Formula; Symmetry; Theory; Result
monoclinic C₈H₅F₃O₂; P2₁/c; r2SCAN+rVV10; a-axis hole effective mass 0.93 m₀
orthorhombic Bi₃Eu₂Na₃Sr; Amm2; r2SCAN+rVV10; "a-axis hole effective mass 11 m₀; hole mass parallel to the c-axis 32 m₀"
CsPaTeO6; Imma; DFT-r2SCAN; "hole mass parallel to the c-axis 2.8 m₀; hole mass along the b-axis 3.0 m₀; a-axis hole effective mass 3.2 m₀"
tetragonal Cr₂NaO₈Th; I4̄m2; r2SCAN+U; "mh (∥ ab) 6.4 m₀; hole mass parallel to the c-axis 45 m₀"
trigonal CoF₉Mg₂Tl₃; P3̄m1; r2SCAN+U; "mh (∥ ab) 6.1 m₀; hole mass parallel to the c-axis 16 m₀"
orthorhombic AsClHg₂; Pmma; r2SCAN+rVV10; "hole mass along the b-axis 0.13 m₀; hole mass parallel to the c-axis 0.96 m₀; a-axis hole effective mass 2.5 m₀"
tetragonal Cs₂I₅OPa; I4mm; r2SCAN+rVV10; "mh (∥ ab) 1.4 m₀; hole mass parallel to the c-axis 0.82 m₀"
orthorhombic AuS₃Ta; Pnma; DFT-r2SCAN; "hole mass along the b-axis 0.93 m₀; a-axis hole effective mass 1.2 m₀; hole mass parallel to the c-axis 15 m₀"
C4H11NO2; P21/c; r2SCAN+rVV10; "mh at 16° to [001] 1.2 m₀; hole mass along the b-axis 2.5 m₀; hole mass 16° off the bc-plane normal 2.6 m₀"
orthorhombic O₇RuY₃; C222₁; DFT-r2SCAN; "a-axis hole effective mass 1.6 m₀; hole mass along the b-axis 35 m₀"
SrPd2P3; P21/c; DFT-r2SCAN; "hole mass along the b-axis 0.24 m₀; hole mass 5° off the bc-plane normal 0.37 m₀; mh at 5° to [001] 3.6 m₀"
Y2CSe; P63/mmc; DFT-r2SCAN; "mh (∥ ab) 0.44 m₀; hole mass parallel to the c-axis 0.40 m₀"
monoclinic Na₂H₂P₂O₆·6H₂O; C2/c; r2SCAN+rVV10; hole mass parallel to the c-axis 1.6 m₀
triclinic C₁₄H₁₃N₂O₆V; P1̄; r2SCAN+rVV10; "hole effective mass mh* at 14° from [010] 1.2 m₀; m*h (14° off [101̄]) 5.8 m₀; hole mass 25° off the bc-plane normal 12 m₀"
triclinic S₈V₉; P1; DFT-r2SCAN; "mh at 24° to [001] 1.4 m₀; hole mass 27° off the bc-plane normal 2.9 m₀; effective hole mass at 3 degrees from the direction perpendicular to the a–c plane 26 m₀"
monoclinic AuBi₃O₆; P2/m; DFT-r2SCAN; "mh at 4° to [001] 1.2 m₀; hole mass along the b-axis 2.9 m₀; hole mass 4° off the bc-plane normal 3.0 m₀"
C24H30N8O6S2; P-1; r2SCAN+rVV10; "mh* (3° from a) 8.5 m₀; effective hole mass at 6 degrees from the direction perpendicular to the a–c plane 40 m₀"
monoclinic H₄N₂TeZn; P2₁; r2SCAN+rVV10; "a-axis hole effective mass 0.18 m₀; hole mass along the b-axis 0.94 m₀"
orthorhombic ClH₃Rb₄; Cmmm; r2SCAN+rVV10; "hole mass parallel to the c-axis 1.3 m₀; a-axis hole effective mass 1.5 m₀; hole mass along the b-axis 1.5 m₀"
monoclinic LiNiO₂ (lithium nickel dioxide); P2₁/c; r2SCAN+U; "hole mass along the b-axis 1.0 m₀; mh at 5° to the (001) plane normal 1.3 m₀; mh* (5° from a) 2.6 m₀"
tetragonal ClErO₄Sb₂; P4/mmm; DFT-r2SCAN; "mh (∥ ab) 0.68 m₀; hole mass parallel to the c-axis 1.4 m₀"
tetragonal FO₂PbSc; P4mm; DFT-r2SCAN; "mh (∥ ab) 1.5 m₀; hole mass parallel to the c-axis 0.84 m₀"
orthorhombic (NH₄)₂Cd₃(SO₄)₃(OH)₂·2H₂O; Cmc2₁; r2SCAN+rVV10; "hole mass parallel to the c-axis 7.8 m₀; a-axis hole effective mass 13 m₀; hole mass along the b-axis 16 m₀"
CsKCaH4; I4mm; DFT-r2SCAN; "mh (∥ ab) 1.3 m₀; hole mass parallel to the c-axis 6.6 m₀"
tetragonal CuOSY; P4/nmm; DFT-r2SCAN; "mh (∥ ab) 0.94 m₀; hole mass parallel to the c-axis 4.0 m₀"
ScGe2TaO8; I-4m2; DFT-r2SCAN; "mh (∥ ab) 2.4 m₀; hole mass parallel to the c-axis 6.8 m₀"
Sn2PoSe6; C2/m; r2SCAN+rVV10; "mh at 10° to the (001) plane normal 0.48 m₀; hole mass along the b-axis 0.51 m₀; mh* (10° from a) 2.6 m₀"
triclinic CuMn₂O₂₄P₆Ti₃; P1; r2SCAN+U; hole mass 13° off the bc-plane normal 26 m₀
monoclinic LaNbO₆Ra₂; C2/m; DFT-r2SCAN; "hole mass 7° off the bc-plane normal 2.6 m₀; mh at 7° to [001] 3.4 m₀; hole mass along the b-axis 4.1 m₀"
monoclinic Cd₂Li₂O₆Te; C2/m; DFT-r2SCAN; "hole mass along the b-axis 3.3 m₀; m*h (7° off [101]) 5.7 m₀; m*h (2° off [101̄]) 11 m₀"
triclinic AgBiP₂S₆; P1̄; r2SCAN+rVV10; "m*h (11° off [110]) 0.93 m₀; m*h (5° off [11̄0]) 2.8 m₀; hole mass parallel to the c-axis 17 m₀"
trigonal AlH₆LiRb₂; P3̄m1; DFT-r2SCAN; "mh (∥ ab) 1.8 m₀; hole mass parallel to the c-axis 0.75 m₀"